| Formula | Symmetry | System | Method | γel [mJ/(mol K²)] | experiment |
|---|---|---|---|---|---|
| IrPd2 | I4/mmm | - | PBEsol+DMFT | 11.259 | - |
| CaPd2As3P | Imm2, orthorhombic | - | PBEsol+DMFT | 2.051 | - |
| Cu3TlS6 | Cmmm, orthorhombic | - | PBEsol+DMFT | 15.33 | - |
| YTi2Co2 | I4/mmm, tetragonal | - | PBEsol+DMFT | 11.165 | - |
| Mo3S4Se2 | P3m1 | - | PBEsol+DMFT | 8.217 | - |
| (100) Ni3Cu4 surface | C2/m, monoclinic | 5.4 Å thick film | PBEsol+DMFT | 144.20 | - |
| MoPt3 | P63/mmc | - | PBEsol+DMFT | 8.340 | - |
| FePd3B4 | Pmm2, orthorhombic | - | PBEsol+DMFT | 18.784 | - |
| Cr3Al | Fm-3m, cubic | - | PBEsol+DMFT | 30.940 | - |
| Co3Cu | Immm, orthorhombic | - | PBEsol+DMFT | 102.04 | - |
| SnV2S5Te | P3m1, trigonal | (0001)-plane biaxial strain: +1.5%, cell clamped out of plane | PBEsol+DMFT | 47.673 | - |
| Ca3PdAs4 | Immm, orthorhombic | - | PBEsol+DMFT | 4.272 | - |
| Hf3Ti2NbCoSb2 | Amm2 | - | PBEsol+DMFT | 15.993 | - |
| MoCu3Co2 | P-6m2, hexagonal | - | PBEsol+DMFT | 78.30 | - |
| Hf4Ti2SiGe3 | Amm2, orthorhombic | uniaxially strained by -1.2% along [100] | PBEsol+DMFT | 21.67 | - |
| Ti4O5 | I4/m | +2% biaxial strain in the (100) plane | PBEsol+DMFT | 15.048 | - |
| Pd (palladium) | - | - | PBEsol+DMFT | 6.753 | Sommerfeld coefficient 9 mJ/(mol K²) (crystalline) |
| Ru2IrCo3Ni2 | Pmmm | +1.5% biaxial strain in the (001) plane | PBEsol+DMFT | 91.04 | - |
| Co2AgSb4 | C2/m, monoclinic | - | PBEsol+DMFT | 8.043 | - |
| Fe6BSi2 | P-62m | - | PBEsol+DMFT | 219.33 | - |
| Hf2TaV3N6 | R32, rhombohedral | - | PBEsol+DMFT | 13.74 | - |
| NbCr3C4 | Pm-3m | - | PBEsol+DMFT | 39.296 | - |
| W3CoNi4 | P4/mmm, tetragonal | - | PBEsol+DMFT | 62.048 | - |
| ZrRu4Zn2Ge | P4/mmm | - | PBEsol+DMFT | 23.408 | - |